Calculated properties

Calculations on a PtCu3(1 0 0) slab in I4/mmm (3.7 Å thin film) with rev-vdW-DF2 (remark: doubtful: it includes the strain energy of another functional's geometry) yield a surface formation energy of 1.95 J/m².
With r2SCAN+U, we obtain for Ca2MgFeSi4O12 in C2 (remark: has imaginary modes) a frequency of the most unstable phonon mode of -198 cm^-1, a highest phonon frequency ω_max of 1150 cm^-1 and a highest longitudinal-optic mode frequency at the Brillouin zone centre of 1125 cm^-1.
With DFT-PBEsol, we obtain for CaAu4Bi4 in I4/m a formation energy per atom of -0.24 eV per atom.
With r2SCAN+rVV10 and r2SCAN, we obtain for Cu2InAlTe4 in I-42m a highest longitudinal piezoelectric constant e of 0.03 C/m², a maximum longitudinal piezoelectric strain constant of 0.4 pC/N, a max. shear d coefficient of 1.2 pC/N, a magnitude of the piezoelectric charge constant under hydrostatic pressure of 0.0 pC/N, a piezoelectric voltage constant g33 maximized over crystal orientation of 4.0 mV m/N and a highest electromechanical coupling constant K² (thickness mode) of 0.0 %.